Computed values

1. hexagonal Ta5Si3 [P63/mcm]: GGA-PBE volume of the conventional unit cell 259.0 Å³, number of formula units Z 2, volume per atom 16.19 Å³
2. monoclinic Sc3BiSbTe [#15]: DFT-LDA conventional cell volume 582.8 Å³, number of formula units Z 4
3. MgPd3Co2 [P-3m1]: EAM (force field) conventional cell volume 89.36 Å³, number of atoms in the cell 6
4. tetragonal Co5Pd [#123]: GGA-PBEsol unit-cell volume 66.95 Å³, number of atoms in the cell 6
5. tetragonal SrAuTeF [#129]: PBEsol+D3 conventional cell volume (8 atoms) 167.9 Å³
6. orthorhombic YIn2N3 [#36]: r2SCAN meta-GGA unit-cell volume 392.6 Å³, number of formula units Z 4, volume per atom 16.36 Å³
7. Mg5TeSe3S [R3m]: HSE06+D3 unit-cell volume (hexagonal axes) 594.3 Å³, number of formula units Z 3
8. AlScSi2O7 [C2]: MACE-MPA-0 (machine-learned potential) cell volume (22 atoms) 236.7 Å³
9. rhombohedral ScGa2AlSe6 [#146]: GGA-PBEsol cell volume (hexagonal axes) 651.2 Å³, number of atoms in the cell 30
10. monoclinic Sn3Si3GeC3 [#8]: HSE06 hybrid DFT conventional cell volume 336.1 Å³, number of atoms in the cell 20
11. triclinic Al19CrO30 [#1]: r2SCAN+U volume of the conventional unit cell (Z = 1) 428.0 Å³
12. tetragonal SrMgHgN2 [#107]: HSE06 hybrid DFT cell volume V (Z = 2) 173.4 Å³
13. triclinic Cu2HgBr2I2 [#1]: WC cell volume V 206.2 Å³, number of formula units Z 1, volume per atom 29.45 Å³
14. monoclinic Fe2Pt2Cu3Ni3 [#6]: MACE-MPA-0 (machine-learned potential) unit-cell volume 127.6 Å³, number of formula units Z 1
15. tetragonal KNaLiVTe4 [#82]: PET-MAD-S 1.6+D3(BJ) (machine-learned potential) volume of the conventional unit cell (Z = 2) 525.2 Å³, volume per atom 32.83 Å³
16. orthorhombic Nb5Ru [#65]: r2SCAN meta-GGA unit cell volume (Z = 2) 205.3 Å³